First-principles data

r2SCAN meta-GGA predicts that Pt4Pd2Rh3 in C2/m has a DOS(EF) of 1.15 per eV per atom.

r2SCAN meta-GGA gives a neutral vacant yttrium site (VY) in InCu4Y in F-43m (Y-rich limit) a ΔEf without atomic relaxation of 3.28 eV and a total magnetic moment change ΔM of 0.0 μB.

r2SCAN+rVV10 and r2SCAN predicts that Ge2O3(SO4) in Pmn21 has a vibrational frequency with the highest IR intensity of 850 cm^-1, an intensity of the strongest IR band of 991 km/mol, a total infrared intensity of 5394 km/mol and a highest longitudinal-optic (LO) polar mode frequency of 1437 cm^-1.

r2SCAN with HSE06 band edges gives AgTc on a HfO2 substrate (remark: a learned potential made the glass; doubtful) a p-type barrier height of 3.851 eV.

HSE06 hybrid DFT predicts that TiSi(101)/Si(001), O interstitial at the interface (areal density 1.69 × 10¹⁴ cm⁻²) (remark: another sort of site lies lower; an idealized interface; the same calculation in r2SCAN failed its lab check) has an electron barrier height of 0.52 eV and a Schottky barrier height for holes of 0.64 eV.

HSE06 hybrid DFT predicts that Mg2Ge3O8 in R-3m has a calculated electronic band gap of 4.23 eV.

HSE06 with spin–orbit coupling gives free carriers (electrons) in Hg2MgSe2S in Cmc2_1 a (PF/τ)_max (300 K) of 1.4 ×10¹⁰ W/(m K² s), a (PF/τ)_max (600 K) of 3.8 ×10¹⁰ W/(m K² s) and a (PF/τ)_max (900 K) of 6.8 ×10¹⁰ W/(m K² s).

HSE06 hybrid DFT predicts that a native lithium interstitial (Li_i) in rock-salt LiH has a transition level ε(+1/0) measured from the VBM of 3.95 eV and a transition level ε(+1/0) measured down from the CBM of 0.02 eV.

DFT (PBEsol) predicts that ruthenium on the iridium site (RuIr) in Ir3Sr5O12 in P-62m (substituted fraction x = 1/6) has a spin polarisation in the vicinity of the Fermi level of 7.52 %, a cell spin magnetic moment of 0.231 μB and a largest atomic spin magnetic moment of 1.006 μB.

HSE06 hybrid DFT gives Cu2Ag2Cl7 in C2/m a calculated electronic band gap of 0.42 eV.

rVV10 predicts that GaInMo2O6 in Pm has an average DOS within approximately ±0.4 eV of the Fermi level of 0.268 states/eV per atom and a largest atomic spin magnetic moment of 1.793 μB.

HSE06 hybrid DFT predicts that Bi3O2(AsO4)2 in P-1 has a largest magnitude of the magnetisation integrated over one O-centred atomic sphere of 0.76 μB.

r2SCAN with HSE06 band edges gives PdGa on Si(001) (remark: this method failed its lab check) an n-type barrier height of 0.63 eV and a p-type barrier height of 0.49 eV.

HSE06 hybrid DFT gives Br substituting for O (6-fold site) in SrCu2O3 in Cmmm (1 in 18) a substitution energy of 2.88 eV.

r2SCAN meta-GGA gives an YSi/Si(111) stack, with interfacial Se an interfacial energy of 0.35 J/m^2.

r2SCAN meta-GGA predicts that BaAgMgF6 in C2/m has an EFG tensor eigenvalue Vzz for Ag of -16.1 ×10²¹ V/m², a η of the EFG at Ag of 0.13, an EFG tensor eigenvalue Vzz for Ba of -20.2 ×10²¹ V/m², a η of the EFG at Ba of 0.54, a Ba quadrupolar coupling constant CQ (absolute value) of 115 MHz and a Ba NQR frequency ν_NQR (highest line) of 60.4 MHz.

r2SCAN+U shifted to the HSE06 gap predicts that Na2MnP2O7 in P1 has a photon energy at which the direct absorption coefficient reaches 1 μm⁻¹ of 6.17 eV, a calculated absorption threshold measured from the band-gap energy of 1.37 eV, a photon energy at which the direct absorption coefficient reaches 10 μm⁻¹ of 7.98 eV, a direct absorption coefficient at 589 nm of 0.00 per μm and a theoretical maximum power conversion efficiency of a 0.5 μm thick solar cell from direct absorption of 0.0 %.

r2SCAN meta-GGA gives inverse spinel SnZn2O4 in P4_122 (300 K) a median mean free path of heat-carrying phonons of 170 nm, a median group velocity of heat-carrying phonons of 3.3 km/s and a median lifetime of heat-carrying phonons of 42 ps.

r2SCAN meta-GGA gives Au2Zn2Bi in I4/mmm a reflectance at 450 nm of 69 %, a reflectance at 550 nm of 69 %, a reflectance at 633 nm of 70 % and a reflectance at 650 nm of 70 %.

r2SCAN+rVV10 gives rock-salt PbTe (NSP calculation) a bulk modulus of 45 GPa. In experiments on PbTe (cubic, Fm-3m), the bulk modulus is 41 GPa (polycrystal, 293 K).

HSE06 hybrid DFT predicts that hydrogen on the oxygen site (HO) in a-Si40N40O20 (at.%) (remark: this method missed its lab check in oxides; a learned potential made the glass; only 3 of 6 sites gave a value) has a standard deviation over sites of the vertical charge transition level above the VBM, charge -1 to 0 of 0.03 eV.

r2SCAN meta-GGA predicts that Zn2Mn in P6/mmm has a volume-specific absorption cross-section σ_abs/V of a small sphere in H₂O (400–700 nm) of 13 μm²/μm³ and a volume-specific absorption cross-section σ_abs/V of a small sphere in H₂O (700–1350 nm) of 4.9 μm²/μm³.

HSE06 hybrid DFT predicts that MnN2H4 in P4_2/nmc has a calculated smallest direct band-gap energy Eg,dir of 3.20 eV.

DFT (PBEsol) predicts that A15 Mo has a ν (Hill average) of 0.332, a polycrystalline longitudinal sound velocity of 6.362 km/s, a vt (polycrystal) of 3.192 km/s and a Debye temperature (elastic) of 426.5 K. When Mo (Im-3m) is measured, the Poisson's ratio is 0.305 (treated as isotropic solid) and the Debye temperature is 375 K (average value). When Mo (bcc, Im-3m) is measured, the longitudinal speed of sound is 6190 m/s (293.15 K) and the transverse speed of sound is 3350 m/s.